Simulation summary

Compound & Theory & Remark & Result \\
\hline
cubic CdS(110) on top of monoclinic ZrS$_3$(001) & r2SCAN+rVV10 & - & W$_{sep}$ 0.23 J m-2; d$_{min}$ (film–substrate) 3.29 angstrom; dipole-induced potential shift at the interface 0.27 eV \\
orthorhombic Ag$_3$Sn(100) on top of fcc Co(100) & r2SCAN+rVV10 & - & W$_{sep}$ 2.65 J m-2; d$_{min}$ (film–substrate) 2.60 angstrom; Φ(film) − Φ(substrate) 0.08 eV \\
fcc Au(100) on top of α2-Ti$_3$Al(0001), fit 3 & r2SCAN+rVV10 & - & W$_{sep}$ 3.92 J m-2; d$_{min}$ (film–substrate) 2.55 angstrom; Φ(film) − Φ(substrate) 0.759 eV \\
Ba(110) on Hf-ended HfB2(0001) (aluminium diboride structure) & r2SCAN+rVV10 & - & W$_{sep}$ 1.87 J m-2; metal–substrate work of adhesion W$_a$ (not exceeding 2σ_metal) 0.80 J m-2; contact angle 0 °; interlayer distance at the interface 3.17 angstrom \\
SiC(100) (F$\bar{4}$3m) on top of tetragonal Ba$_2$OTe(001) & r2SCAN+rVV10 & - & W$_{sep}$ 1.05 J m-2; d$_{min}$ (film–substrate) 2.55 angstrom; dipole-induced potential shift at the interface 2.28 eV \\
tetragonal Ca$_4$As$_2$O(001) on top of rhombohedral MgCN$_2$(01$\bar{1}$2) & r2SCAN+rVV10 & - & W$_{sep}$ 0.507 J m-2; d$_{min}$ (film–substrate) 2.53 angstrom; dipole-induced potential shift at the interface 0.223 eV \\
Pnma Co2Si(100) on P21/m PbTi3O7(100), fit 3 & r2SCAN+rVV10 & this method failed a lab check: work of separation & W$_{sep}$ 1.36 J m-2 \\
cubic OsSi(110) on top of cubic Na$_2$Se(110) & r2SCAN+rVV10 & - & W$_{sep}$ 1.12 J m-2; d$_{min}$ (film–substrate) 2.39 angstrom; dipole-induced potential shift at the interface 3.23 eV \\